Computed values

Co/InAlP₂(001) metal-semiconductor junction by r2SCAN with HSE06 band edges (remark: this method failed a lab check: a barrier's change between two contacts on one III–V crystal; this method failed a lab check: a barrier's change between two nitrides or other such compounds on Si or Ge) => φBn 1.11 eV, φBp 1.12 eV